| Crystal | Symmetry | Method | Result |
|---|---|---|---|
| Cu3V | Pm-3m | DFT (LDA) | unit cell volume (4 atoms) 47.63 Å³ |
| Pd2Ti3 | I4/mmm | PET-MAD-S 1.6 (machine-learned potential) | unit cell volume 160.3 Å³; number of atoms in the cell 10 |
| LiSrSeF | P4/nmm | PET-MAD-S 1.6 (machine-learned potential) | unit cell volume 153.3 Å³; number of atoms in the cell 8 |
| Fe7Ge | R-3m | DFT-r2SCAN | unit cell volume (hexagonal axes, 24 atoms) 284.6 Å³ |
| epsilon-Cu3Sn | Pmmn | DFT-PBEsol | unit cell volume (Z = 2) 110.8 Å³ |
| WLa6O12 | R-3 | DFT-r2SCAN | unit cell volume (hexagonal axes, 57 atoms) 913.7 Å³ |
| Al8Cu2Ag2Pt3Ni | Fmm2 | DFT-r2SCAN | unit cell volume (Z = 4) 925.3 Å³; volume per atom 14.46 Å³ |
| Fe3C2Ge | P63/mmc | PET-OMat-S (machine-learned potential) | unit cell volume 117.9 Å³; number of formula units Z 2 |
| TaHfN2 | P-6m2 | PET-OMAD-S (machine-learned potential) | unit cell volume (4 atoms) 43.42 Å³ |
| Al4NPAs2 | R3m | GFN1-xTB (tight binding) | unit cell volume (hexagonal axes) 461.7 Å³; number of formula units Z 3; volume per atom 19.24 Å³ |
| CsTe2S6 | R-3m | DFT-PBEsol | unit cell volume (hexagonal axes) 1599 Å³; number of formula units Z 6 |
| F | I-43m | PET-OMat-S+D3(BJ) (machine-learned potential) | unit cell volume (16 atoms) 332.9 Å³ |
| ScBO3 | C2/c | DFT-r2SCAN | unit cell volume 568.8 Å³; number of atoms in the cell 60 |
| Ir2GeSi | P4/nmm | DFT-PBEsol | unit cell volume 114.3 Å³; number of atoms in the cell 8 |
| Tl2InTaS5 | P21/m | DFT-r2SCAN | unit cell volume 1758 Å³; number of formula units Z 8 |
| HgPb3S2Te2 | P3m1 | B1WC | unit cell volume 282.8 Å³; number of atoms in the cell 8 |